Simulation summary

r2SCAN+SOC predicts that MnNi2Rh (space group #123) has a μ_orb of Ni (spins ∥ c) of 0.037 μ_B.

r2SCAN+rVV10 with HSE06 band edges gives Sc2Te3(001) (Fddd) covered by Co2FeSi(110) (Fm-3m) (remark: this method failed a lab check: a barrier's change between two metals on one substrate) a Schottky barrier Φ_n of 0.12 eV and a Schottky barrier Φ_p of 0.21 eV.

MS-PBEl predicts that Nb6C2ON3 (space group #8) (under biaxial strain of +2.4% in the (001) plane, other dimensions fixed) has a density of states within about 0.4 eV of the Fermi energy of 0.156 states/eV per atom.

DFT-PBEsol gives Zr3VTa6Si8 (space group #1) a volume per atom of 15.9 A^3/atom.

DFT-r2SCAN predicts that Cu2TiSe3 (space group #12) has a vibrational frequency with the highest IR intensity of 198 1/cm, an intensity of the strongest IR band of 704 km/mol, an infrared intensity sum of 1633 km/mol and a maximum polar-mode LO frequency ω_LO of 328 1/cm.

DFT-HSE06 predicts that CrSbF6 (space group #148) (strained +1.5% in shear between [1-100] and [0001]) (remark: without LO-TO splitting) has an ω_max(Γ) of 596 1/cm.

DFT-HSE06 predicts that Ag_i in AgTaO3 (space group #167) (remark: further charges may be stable) has a (3+/2+) level relative to the valence band maximum of 1.19 eV, a (3+/2+) level's depth below the conduction band minimum of 2.19 eV, a (2+/+) level relative to the valence band maximum of 1.40 eV and a (2+/+) level's depth below the conduction band minimum of 1.98 eV.

DFT-r2SCAN gives NaAgF2 (space group R-3m) a mass density of 5.27 g/cc, an energy relative to competing phases of 8 meV atom⁻¹ and an atomization energy per atom of 3.47 eV/atom.